Q: What does r2SCAN give for the (010) Al4Ba7Ge9 surface (space group Fmm2) (Al termination above BaGe3)?
A: The work function φ is 3.59 eV.

Task: estimate the r2SCAN result for the (110) MgH4C4O6 surface (space group C2/c) (H termination above O).
Answer: work function φ 4.88 eV

Task: estimate the r2SCAN+rVV10 result for the (10-11) Sc2SbTe surface (space group P63/mmc) (Sc termination above Sb).
Answer: work function φ 2.88 eV

Q: What does r2SCAN+rVV10 give for the (101) surface of In2SnSe (space group I-42d) (ending in Sn over In and Sn)?
A: The work function φ is 4.63 eV.

Task: estimate the r2SCAN+rVV10 result for the (101) SnCd2GeAs4 surface (space group I-4) (Cd termination above As and Cd).
Answer: work function φ 3.28 eV

Task: estimate the r2SCAN+SOC result for the (100) Al2AuZr surface (space group Cmcm) (10.2 Å slab).
Answer: work function φ 4.42 eV

Task: estimate the r2SCAN result for the (120) V5Ti surface (space group P-1).
Answer: work function φ 4.22 eV

Task: estimate the HISS+SOC result for the (100) PdNb2 surface (space group Fmmm) (5.4 Å slab).
Answer: work function φ 3.81 eV